Computed values

Q: What does hybrid DFT (HSE06) give for PdNi2Ge (P4/mmm, #123)?
A: The min. optical phonon freq. at Γ (imag. as negative) is 80.36 cm-1.

Task: estimate the hybrid DFT (HSE06) result for double perovskite barium nickel tungstate.
Answer: magnetization M 0.20 μ_B/atom

Q: What does hybrid DFT (HSE06) give for Y6AsS5 (C2/m, #12)?
A: The theoretical band gap E_g is 0.00 eV.

Q: What does DFT (r2SCAN) give for LaY2PuO8 (Cmmm)?
A: The energy offset ΔE to the next same-spin valence band is 0.66 eV.

Task: estimate the DFT-PBEsol result for Zn2HgMgTe4 (Amm2, #38) ((010) in-plane biaxial strain of -1%).
Answer: total energy per atom referenced to zero strain 1.621 meV per atom and mean in-plane stress σ_∥ (positive = tensile) -0.791 GPa

Q: What does DFT (r2SCAN) give for a-Fe–Co–W–P (67 at.% Fe, 17 at.% Co, 5 at.% W and 11 at.% P) (remark: a learned potential made the glass; some cells are partly ordered)?
A: The c_v (harmonic, 500 K) is 0.402 J/g·K and the c_v (harmonic, 600 K) is 0.406 J/g·K.

Task: estimate the r²SCAN+rVV10 result for a TbMg (110) (Pm-3m)/CdCl2 (0001) (R-3m) stack.
Answer: shortest film–substrate distance 2.50 Å and interfacial dipole -0.564 eV

Q: What does DFT (r2SCAN) give for AlSc2B6 (Pbam, #55)?
A: The stiffness coefficient c11 is 545 GPa, the stiffness coefficient c12 is 67.5 GPa, the stiffness coefficient c13 is 39.7 GPa, the stiffness coefficient c22 is 536 GPa, the stiffness coefficient c23 is 49.9 GPa and the stiffness coefficient c33 is 401 GPa.

Task: estimate the DFT-PBEsol result for Re2Ti3Ge3 (P63/mcm, #193).
Answer: shear modulus G 41 GPa and Young modulus 115 GPa

Task: estimate the DFT (r2SCAN) result for Ga2Ir2Ca3 (Pbcm, #57).
Answer: number of 5d electrons per iridium atom in filled states 8.4, occupied Ir 5d band center relative to the Fermi level -2.20 eV, number of 4s electrons per gallium atom in filled states 1.5, occupied Ga 4s band center relative to the Fermi level -6.53 eV, number of 4p electrons per gallium atom in filled states 2.7 and occupied Ga 4p band center relative to the Fermi level -2.43 eV

Task: estimate the hybrid DFT (HSE06) result for chalcopyrite copper aluminum selenide (I-42d, #122).
Answer: theoretical band gap E_g 2.28 eV
In experiments on it, the band gap is 2.7 eV.

Q: What does hybrid DFT (HSE06) give for HoWO4Cl (C2/m)?
A: The ε_inf is 3.24, the optical refractive index is 1.80, the optical anisotropy Δn is 0.095, the R (below E_g) is 0.082 and the electronic polarizability is 12.2 Å³ per formula unit.

Task: estimate the r²SCAN+rVV10 result for a La (100) (Fm-3m)/AlP (110) (F-43m) stack.
Answer: shortest film–substrate distance 2.91 Å and interfacial dipole -1.85 eV

Q: What does HSE06+SOC give for conduction-band electrons in NaIO2F2 (Cmcm, #63)?
A: The Seebeck coefficient at 900 K and a carrier concentration of 1e+18 cm⁻³ is -792 μV K⁻¹, the Seebeck coefficient at 900 K and a carrier concentration of 1e+19 cm⁻³ is -593 μV K⁻¹, the Seebeck coefficient at 900 K and a carrier concentration of 1e+20 cm⁻³ is -395 μV K⁻¹ and the Seebeck coefficient at 900 K and a carrier concentration of 1e+21 cm⁻³ is -197 μV K⁻¹.

Task: estimate the r²SCAN+rVV10 result for Mo2WSe2Te4 (P3m1, #156) ((0001) in-plane biaxial strain of +2%).
Answer: mean atomic volume 25.4 A^3/atom

Task: estimate the RPA+ on r²SCAN's orbitals result for interstitial Pt diffusion in monoclinic zirconium oxide (doubly positive) (remark: this method missed its lab check).
Answer: E_m along [1 0 1] 3.85 eV

Task: estimate the DFT (r2SCAN) result for CdZn2O3 (Cmc21).
Answer: shear modulus G 31 GPa and Young modulus 87 GPa

Q: What does DFT (r2SCAN) give for Pt4CaSr2Ge3 (P-4m2, #115)?
A: The PDOS(E_F) of strontium 4d orbitals per eV per atom of Sr is 0.44, the PDOS(E_F) of calcium 3d orbitals per eV per atom of Ca is 0.34, the PDOS(E_F) of platinum 5d orbitals per eV per atom of Pt is 0.36, the PDOS(E_F) of germanium 4s orbitals per eV per atom of Ge is 0.044 and the PDOS(E_F) of germanium 4p orbitals per eV per atom of Ge is 0.63.

Q: What does DFT (r2SCAN) give for rock-salt holmium monosulfide?
A: The 450 nm reflectance is 52 %, the 550 nm reflectance is 82 %, the 633 nm reflectance is 89 % and the 650 nm reflectance is 89 %.

Q: What does r²SCAN with HSE06 band edges give for substitutional In on the Cd site in U3CdNa4N8 (R-3m, #166) (remark: further charges may be stable)?
A: The unpaired-spin count for q = +1 is 0.00 and the unpaired-spin count for q = 0 is 1.

Q: What does DFT (r2SCAN) give for Os2USi2 (I4/mmm, #139)?
A: The (ρλ)_max (worst transport axis) is 24.8 ×10⁻¹⁶ Ω m².

Task: estimate the r²SCAN+rVV10 result for HoBaLiTe3 (Cmcm, #63).
Answer: electron DOS effective mass 0.46 m₀, effective density of states in the conduction band at 300 K 7.9e+18 cm^-3, energy separation to the next conduction band 0.49 eV, effective mass (holes) 0.52 m₀, m_dh* 0.64 m₀ and valence-band effective DOS at 300 K 1.3e+19 cm^-3

Q: What does hybrid DFT (HSE06) give for SnBe4Li8Ge3 (P-43m, #215)?
A: The enthalpy of mixing ΔH_mix from the F-43m end members Li2BeSn and Li2BeGe is 10.89 meV per atom.

Task: estimate the DFT (r2SCAN) result for Hf15CaO31 (P1, #1).
Answer: energy above the ground-state hull 48 meV per atom, cohesive energy 7.69 eV per atom, theoretical density 9.54 g/cc, E_form (SOC) -3.733 eV per atom and binding energy per atom relative to free atoms (SOC included) 7.57 eV per atom